MgAlCrS4 (No. 74) by r2SCAN shifted to the HSE06 gap → n_∞ 2.43, high-frequency dielectric constant ε_∞ 5.92, optical constant n at 589 nm 2.58, static electronic birefringence 0.072, optical birefringence at 589 nm 0.094, constringence 12
Al5NPAs3 (No. 160) by HSE06 → theoretical lowest direct band-gap energy E_dir 0.583 eV